r2SCAN gives KLiS (space group P4/nmm, no. 129) a unit cell volume of 129.5 Å³ and a number of formula units Z of 2.
PBEsol gives Be4FePb (space group F-43m, no. 216) a unit cell volume of 253.6 Å³, a number of atoms in the cell of 24 and a volume per atom of 10.56 Å³.
PET-OMat-S (machine-learned potential) predicts that tellurium (space group Pm-3m, no. 221) has a unit cell volume (1 atom) of 32.88 Å³.
PBEsol predicts that TbRh2B2C (space group I4/mmm) has a unit cell volume (12 atoms) of 144.2 Å³.